Computed values

Formula  Symmetry  Functional  Calculated change in band gap per unit volumetric strain [eV]  Calculated dE_g^dir/d ln V [eV]  Slope of ln(magnetic moment) vs. ln(volume)
HfFeF6  P-1  r²SCAN+U  0.42  0.18  0.00